First-principles data

r²SCAN gives CaPbTi2O6 (R3) a ρ_calc of 6.11 g/cm3, an energy relative to the most stable decomposition products of 30 meV per atom and an E_coh per atom of 6.10 eV/atom.

r2SCAN+U gives perovskite TlCrO3 a ρ_calc of 9.11 g/cm3 and an energy relative to the most stable decomposition products of 50 meV per atom.

r²SCAN predicts that trigonal intermetallic Au3Zn2Sn (P-3m1) has a ρ_calc of 12.50 g/cm3, an E_coh per atom of 2.84 eV/atom and a DOS at the Fermi level of 0.308 per eV per atom.

r2SCAN+rVV10 gives RbLiTe (P4/nmm) a ρ_calc of 3.83 g/cm3, an energy relative to the most stable decomposition products of -65 meV per atom and an E_coh per atom of 2.90 eV/atom.